## Al₅Ga₆Mg (C2/m)
r²SCAN results
unscreened Drude plasma energy: 10.07 eV
lowest bare plasma energy over all polarisations: 9.72 eV
lowest plasmon excitation energy: 14.44 eV
−ε′/ε″ (633 nm): 2.9
solar absorptivity of the opaque material: 8 %
visible light transmittance of a 10 nm film: 8 %